crystal & observed & functional & remark & result \\
\hline
tetragonal CuGaSe2(110)/cubic ZnSe(110) interface & the interface of ZnSe with CuGaSe2: valence band offset = 0.6 eV (in size, core-level XPS) & r2SCAN+rVV10 with dielectric-dependent hybrid r2SCAN band edges & - & valence offset (film less substrate) 1.04 eV \\
cubic Si(111)/trigonal Pr2O3(0001) interface & the interface of Si with Pr2O3: valence band offset = 1.1 eV (Si's edge is the higher, film, XPS), conduction band offset = 1.1 eV (Pr2O3's edge is the higher) & r2SCAN+rVV10 with HSE06 band edges & 4f levels left out & valence offset (film less substrate) 3.63 eV; conduction offset (film less substrate) -0.454 eV \\
F-43m ZnS(110) on I4/mmm Ba2ZnN2(001) & - & r2SCAN+rVV10 with HSE06 band edges & - & valence offset (film less substrate) -3.06 eV; conduction offset (film less substrate) -0.84 eV \\
Pm-3m KZnF3(100) on Fm-3m CaF2(110), fit 2 & - & r2SCAN+rVV10 with HSE06 band edges & - & valence offset (film less substrate) 1.40 eV; conduction offset (film less substrate) -1.72 eV \\
cubic BaO(100)/cubic BP(100) interface & - & r2SCAN+rVV10 with HSE06 band edges & - & valence offset (film less substrate) -2.28 eV; conduction offset (film less substrate) -1.00 eV \\
cubic BAs(110)/orthorhombic BaGeO3(001) interface & - & r2SCAN+rVV10 with HSE06 band edges & - & valence offset (film less substrate) 3.36 eV; conduction offset (film less substrate) -0.39 eV \\
tetragonal BaTiO3(100)/hexagonal CdS(10-10) interface & - & r2SCAN+rVV10 with HSE06 band edges & - & valence offset (film less substrate) -1.44 eV; conduction offset (film less substrate) -0.349 eV \\
triclinic In4Sn3O12(001)/trigonal BaMg2Sb2(0001) interface & - & r2SCAN+rVV10 with HSE06 band edges & - & valence offset (film less substrate) -2.58 eV; conduction offset (film less substrate) -0.96 eV \\